Calculations on InAgTi₆ (space group Pm3̄) with r²SCAN+D3(BJ)-ATM yield a volume per atom of 17.1 A^3/atom.

With DFT-r2SCAN, we obtain for orthorhombic Mo₂C a F_vib including zero-point energy at 50 K of 62 meV atom⁻¹, a F_vib including zero-point energy at 100 K of 60 meV atom⁻¹, a F_vib including zero-point energy at 200 K of 49 meV atom⁻¹, a F_vib including zero-point energy at 298 K of 31 meV atom⁻¹, a F_vib including zero-point energy at 600 K of -63 meV atom⁻¹ and a F_vib including zero-point energy at 1000 K of -243 meV atom⁻¹.

With DFT-HSE06, we obtain for I-42d AgInSe2(103) on I-42d AgInS2(103), fit 3 (remark: not checked against measurements) a VBM of the film relative to the substrate of 0.34 eV and a CBM of the film relative to the substrate of -0.23 eV.

With DFT-r2SCAN, we obtain for GaZnPd₂La (space group I4̄m2) a hyperbolic bandwidth of 0.00 eV and a mean imaginary part of the interband dielectric function from 800 to 2500 nm of 38.